| Compound | Symmetry | System | Functional | Remark | no. of unpaired e⁻ (charge +1) | no. of unpaired e⁻ (charge 0) | no. of unpaired e⁻ (charge -2) |
|---|---|---|---|---|---|---|---|
| Te2SO7 | Pmn21 | interstitial O | r2SCAN+rVV10 with HSE06 band edges | further charges may be stable | 1 | 0.00 | 0.00 |